Calculated properties

r²SCAN predicts that TlCrO3 (Pnma, #62) has a unit-cell volume (20 atoms) of 221.2 Å³.
r²SCAN predicts that HfAlGe (Cmcm) has a unit cell volume (Z = 4) of 212.1 Å³.
GGA-PBEsol gives BaTl2Sb (P4/mmm) a unit cell volume (Z = 1) of 125.1 Å³ and a volume per atom of 31.28 Å³.
PET-OMat-S (machine-learned potential) gives RbLiCrO4 (P63, #173) a unit cell volume of 241.4 Å³, a number of atoms in the cell of 14 and a volume per atom of 17.24 Å³.